At the r2SCAN+U shifted to the HSE06 gap level, strontium manganate(VI) (SrMnO4) (P21/c) shows a long-wavelength index of refraction of 2.15, an optical dielectric constant of 4.60, a real refractive index (589 nm) of 2.52, a double refraction at long wavelengths of 0.174, a birefringence at 589 nm of 0.459 and a direct-transition absorption onset at α = 1 × 10⁴ cm⁻¹ of 1.77 eV.

At the r2SCAN shifted to the HSE06 gap level, KNa2POS3 (Cm) shows a long-wavelength index of refraction of 1.85, an optical dielectric constant of 3.42, a real refractive index (589 nm) of 1.89, a double refraction at long wavelengths of 0.114, a birefringence at 589 nm of 0.131 and a constringence of 28.

According to r2SCAN+rVV10 shifted to the HSE06 gap, C22H30Cl4N8Pd (P-1) has a long-wavelength index of refraction of 1.70, an optical dielectric constant of 2.88, a real refractive index (589 nm) of 1.72, a double refraction at long wavelengths of 0.181, a birefringence at 589 nm of 0.191 and a constringence of 37.

At the r2SCAN shifted to the HSE06 gap+SOC level, Cs8Bi2Te (Immm) shows a long-wavelength index of refraction of 2.63, an optical dielectric constant of 6.90, a real refractive index (589 nm) of 3.11, a double refraction at long wavelengths of 0.080, a birefringence at 589 nm of 0.338 and a direct-transition absorption onset at α = 1 × 10⁴ cm⁻¹ of 0.95 eV.

According to r2SCAN+rVV10 shifted to the HSE06 gap, C19H13Br2N3O2 (C2/c) has a long-wavelength index of refraction of 1.85, an optical dielectric constant of 3.41, a real refractive index (589 nm) of 1.92, a double refraction at long wavelengths of 0.477, a birefringence at 589 nm of 0.566 and a constringence of 13.

At the r2SCAN shifted to the HSE06 gap level, LiSr2(CN2)I3 (Fd-3m) shows a long-wavelength index of refraction of 1.99, an optical dielectric constant of 3.96, a real refractive index (589 nm) of 2.04, a constringence of 27, a direct-transition absorption onset at α = 1 × 10⁴ cm⁻¹ of 5.38 eV and a theoretical absorption onset energy minus bandgap of 0.11 eV.

According to r2SCAN+rVV10 shifted to the HSE06 gap, CaSbS2I (C2/m) has a long-wavelength index of refraction of 2.60, an optical dielectric constant of 6.78, a real refractive index (589 nm) of 2.88, a double refraction at long wavelengths of 0.299, a birefringence at 589 nm of 0.478 and a direct-transition absorption onset at α = 1 × 10⁴ cm⁻¹ of 1.95 eV.

At the r2SCAN shifted to the HSE06 gap level, LaMnN3 (Cmcm) shows a long-wavelength index of refraction of 4.53, an optical dielectric constant of 20.5, a real refractive index (589 nm) of 3.19, a double refraction at long wavelengths of 1.616, a birefringence at 589 nm of 2.240 and a direct-transition absorption onset at α = 1 × 10⁴ cm⁻¹ of 0.75 eV.

At the r2SCAN+rVV10 shifted to the HSE06 gap level, C12H16CoN6O2S2 (P-1) shows a long-wavelength index of refraction of 1.77, an optical dielectric constant of 3.13, a real refractive index (589 nm) of 1.82, a double refraction at long wavelengths of 0.210, a birefringence at 589 nm of 0.233 and a constringence of 20.

At the r2SCAN+rVV10 shifted to the HSE06 gap level, sodium trichloromercurate (NaHgCl3) (Pnma) shows a long-wavelength index of refraction of 1.80, an optical dielectric constant of 3.25, a real refractive index (589 nm) of 1.84, a double refraction at long wavelengths of 0.159, a birefringence at 589 nm of 0.175 and a constringence of 27.

At the r2SCAN shifted to the HSE06 gap level, SrIrVO6 (C2) shows a long-wavelength index of refraction of 2.45, an optical dielectric constant of 6.01, a real refractive index (589 nm) of 2.73, a double refraction at long wavelengths of 0.488, a birefringence at 589 nm of 0.754 and a direct-transition absorption onset at α = 1 × 10⁴ cm⁻¹ of 1.89 eV.

According to r2SCAN shifted to the HSE06 gap, Li2MnZrS4 (P2/m) has a long-wavelength index of refraction of 2.64, an optical dielectric constant of 6.97, a real refractive index (589 nm) of 3.12, a double refraction at long wavelengths of 0.293, a birefringence at 589 nm of 0.764 and a direct-transition absorption onset at α = 1 × 10⁴ cm⁻¹ of 1.99 eV.